First-principles data

Calculations on InTe (space group No. 194) with PET-MAD-S 1.6+D3(BJ) (machine-learned potential) yield a unit cell volume of 283.4 Å³, a number of formula units Z of 4 and a volume per atom of 35.42 Å³.
With r2SCAN meta-GGA, we obtain for ordered In<sub>0.8</sub>Ga<sub>0.2</sub>As (space group No. 160) a unit cell volume (hexagonal axes) of 821.2 Å³ and a number of atoms in the cell of 30.
Calculations on Hg<sub>2</sub>Sr<sub>3</sub>Ba<sub>3</sub>Si (space group No. 189) with r2SCAN meta-GGA yield a unit cell volume (9 atoms) of 357.4 Å³.
Calculations on V<sub>2</sub>CrSe<sub>4</sub>S<sub>2</sub> (space group No. 156) with r²SCAN+rVV10 yield a unit cell volume of 181.7 Å³ and a number of formula units Z of 1.
With GGA-PBEsol, we obtain for Sb<sub>2</sub>GaP<sub>2</sub>As (space group No. 156) a unit cell volume (Z = 1) of 164.8 Å³.
With r2SCAN meta-GGA, we obtain for ZrCaTlF<sub>7</sub> (space group No. 63) a unit cell volume of 654.0 Å³ and a number of atoms in the cell of 40.
With GGA-PBEsol, we obtain for ordered In<sub>0.5</sub>Ga<sub>0.5</sub>Pb (space group No. 129) a unit cell volume of 213.2 Å³ and a number of atoms in the cell of 8.
With r²SCAN+rVV10, we obtain for TlCu2Br3 (space group Cmcm) a unit cell volume (Z = 4) of 624.2 Å³.
Calculations on SnSi5C4Ge2 (space group P3m1) with PET-MAD-S 1.6 (machine-learned potential) yield a unit cell volume of 171.4 Å³ and a number of atoms in the cell of 12.
Calculations on VNbN<sub>2</sub> (space group No. 187) with GGA-PBEsol yield a unit cell volume of 38.23 Å³, a number of formula units Z of 1 and a volume per atom of 9.558 Å³.
With HSE06 hybrid DFT, we obtain for Ni<sub>2</sub>ZrP<sub>2</sub> (space group No. 139) a unit cell volume of 127.5 Å³ and a number of atoms in the cell of 10.
With GGA-PBEsol, we obtain for ordered K<sub>0.5</sub>Na<sub>0.5</sub>NbO<sub>3</sub> (space group No. 8) a unit cell volume (20 atoms) of 251.6 Å³.
With r2SCAN meta-GGA, we obtain for Sn<sub>3</sub>ZrO<sub>8</sub> (space group No. 3) a unit cell volume of 144.5 Å³, a number of atoms in the cell of 12 and a volume per atom of 12.04 Å³.
With GFN1-xTB (tight binding), we obtain for Si<sub>5</sub>C<sub>7</sub> (space group No. 1) a unit cell volume of 119.0 Å³ and a number of atoms in the cell of 12.
Calculations on BiGa2N3 (space group P3m1) with PET-OMat-S (machine-learned potential) yield a unit cell volume (6 atoms) of 87.30 Å³ and a volume per atom of 14.55 Å³.
Calculations on ZnCdSSe (space group No. 160) with GGA-PBEsol yield a unit cell volume (hexagonal axes) of 564.6 Å³ and a number of formula units Z of 6.